We ran rev-vdW-DF2 on Mo3N2 (R-3m) and found that its ΔEf is -0.49 eV/atom. When CoNaKO3 (C2/c) is calculated with r2SCAN+U shifted to the HSE06 gap, the calculated energy difference ΔE (absorption onset minus band gap) is 0.05 eV, the absorption threshold for vertical transitions at α = 10 μm⁻¹ is 2.59 eV, the linear absorption coefficient (direct transitions, 589 nm) is 0.00 per μm and the photovoltaic efficiency limit of a 0.5 μm film from direct optical transitions is 15.1 %. We ran DFT-HSE06 on As vacancy in As2SeS2 (P21/c) (site 4e at 0.29 0.67 0.98) and found that its ε(1-/1+) − Ev is 0.90 eV, its Ec − ε(1-/1+) is 0.89 eV, its ε(3-/1-) − Ev is 1.73 eV and its Ec − ε(3-/1-) is 0.06 eV. When Ir3ErB2 (P6/mmm) is calculated with DFT-r2SCAN, the bulk modulus B0 is 269 GPa. When Ga3Zr5HfN3 (Cm) is calculated with GAM, the volume per atom is 16.2 Å3/atom. We ran r2SCAN+rVV10 on SnSbS2Cl (P2_1/m) and found that its electron DOS effective mass is 3.3 m0, its effective density of states in the conduction band at 300 K is 1.5e+20 per cm³, its CB1–CB2 separation is 0.61 eV, its mh* is 0.46 m0, its m*_DOS,h is 2.5 m0 and its effective density of states in the valence band at 300 K is 9.9e+19 per cm³. We ran DFT-HSE06 on Al4P6S18 (201) (C2) (2 S (out of 3 S) termination above P, 3 S, Al, S (out of 3 S) and P, from the bulk band edges) and found that its surface ionization energy is 7.14 eV. When a Ta(110)/BiOBr(001) stack is calculated with r2SCAN+rVV10, the d_min (film–substrate) is 2.74 Å and the interfacial dipole energy is 0.423 eV. When Zn2PdLaCa (C2) is calculated with SG4, the volume per atom is 21.8 Å3/atom. When a hexagonal NbN(10-10)/tetragonal PbTiO3(100) stack is calculated with r2SCAN+rVV10 (remark: this method failed a lab check: work of separation), the work of separation is 0.85 J m-2. When SnTiScC (P6_3mc) is calculated with DFT-r2SCAN, the resistivity–mean free path product along the worst axis is 151 ×10⁻¹⁶ Ω m². When IrLa2SrO6 (P2_1/c) is calculated with DFT-r2SCAN, the Vzz(La) is -16.4 ×10²¹ V/m², the asymmetry parameter of the electric field gradient at La is 0.55, the La quadrupolar coupling magnitude is 81.6 MHz, the max. NQR freq. (La) is 16.9 MHz, the Vzz(Sr) is -4.17 ×10²¹ V/m² and the asymmetry parameter of the electric field gradient at Sr is 0.16. We ran DFT-r2SCAN on Fe2NiCuN (P4/mmm) and found that its resistivity–mean free path product along the worst axis is 14.4 ×10⁻¹⁶ Ω m² and its transport spin polarisation is 16 %. When τ-AlMn (P4/mmm) (-1% strain applied along the [100] axis) is calculated with DFT-r2SCAN, the lowest q = 0 optical phonon frequency ν_opt (minus sign if imaginary) is 276.9 cm-1. When a neutral Ti vacancy in Ti7NbN8 (Fm-3m) (site 24d at 0 0.25 0.25, Ti-rich) is calculated with DFT-r2SCAN, the defect formation energy without geometry optimisation is 3.55 eV and the net magnetic moment change Δμ is 0.0 μ_B. We ran r2SCAN+rVV10 on BiTeSe3 (P2_1/m) (remark: has imaginary modes; without LO-TO splitting) and found that its highest-frequency Γ mode without LO–TO splitting is 240 cm-1.